When CuAuZn [I4mm] is calculated with r2SCAN meta-GGA, the volume is 14.2 Å³/atom.

When the cerium nickel protactinium sulfide CeNiPaS$_{4}$ [P-1, No. 2] is calculated with r2SCAN meta-GGA, the energy above hull is 47 meV/atom, the cohesive energy is 5.58 eV/atom, the density is 6.22 g/cm³ and the formation energy with spin-orbit coupling is -1.756 eV/atom.

We ran DFT (PBEsol) on the scandium cadmium indium oxide ScCdInO$_{4}$ [R3m, No. 160] and found that its elastic Debye temperature is 347.5 K.

We ran r2SCAN meta-GGA on intermetallic HfPd$_{5}$Au$_{6}$ [Immm, No. 71] and found that its states at Fermi level with spin-orbit coupling is 0.39 per eV per atom.